| Crystal | Symmetry | Functional | Remark | Result |
|---|---|---|---|---|
| Hf3CoSi3 | C2/m | r2SCAN meta-GGA | - | unit-cell volume (28 atoms) 444.1 Å³ |
| SnGe | F-43m | LAK | - | volume of the unit cell 244.9 Å³; number of formula units Z 4 |
| Mn$_6$NiZnSn | No. 156 | r2SCAN meta-GGA | - | volume of the conventional unit cell 133.7 Å³; number of atoms in the cell 9 |
| In$_5$As$_2$PSO$_2$ | No. 25 | DFT (PBEsol) | - | volume of the unit cell 281.3 Å³; number of formula units Z 1 |
| 2H-WS2 | P63/mmc | DFT-LDA | - | unit cell volume 101.4 Å³; number of formula units Z 2 |
| RbKMg$_2$P$_2$ | No. 99 | DFT (PBEsol) | - | unit cell volume 151.9 Å³; number of atoms in the cell 6 |
| NbVNi$_6$ | No. 25 | DFT (PBEsol) | - | unit cell volume (8 atoms) 90.76 Å³ |
| Pd$_2$PBr | No. 187 | rev-vdW-DF2 | doubtful | cell volume V (12 atoms) 256.2 Å³ |
| TlCd2InCl8 | C2/m | r2SCAN+rVV10 | - | unit-cell volume 655.9 Å³; number of formula units Z 2 |
| MnZnTe$_2$ | No. 187 | DFT (PBE) | - | cell volume V 119.9 Å³; number of atoms in the cell 4 |
| aluminium tantalate | No. 115 | revTPSS | - | cell volume V 59.27 Å³; number of atoms in the cell 6 |
| ErTi$_2$Ga$_4$ | No. 139 | DFT (PBE) | - | conventional cell volume (Z = 2) 248.4 Å³ |
| Cs2Cd2O3 | P21/m | r2SCAN+rVV10 | - | cell volume V 300.7 Å³; number of atoms in the cell 14 |
| TiSi$_3$O$_8$ | No. 10 | r2SCAN meta-GGA | - | volume of the unit cell (Z = 1) 101.3 Å³ |
| CaMn$_2$O$_8$ | No. 164 | PET-OMAD-S+D3(BJ) (machine-learned potential) | - | volume of the unit cell (Z = 1) 155.0 Å³; volume per atom 14.09 Å³ |
| strontium indium sulfide | No. 70 | r2SCAN+rVV10 | - | cell volume V 5761 Å³; number of formula units Z 32 |